| Crystal | Space group | Functional | ΔE_f [eV atom⁻¹] |
|---|---|---|---|
| tetragonal Cd2 Cu1 Ga1 Te4 | I-42m, No. 121 | HSE06 | -0.49 |
| orthorhombic Hg1 Si1 Sr1 Te4 | I222, No. 23 | r²SCAN | -0.65 |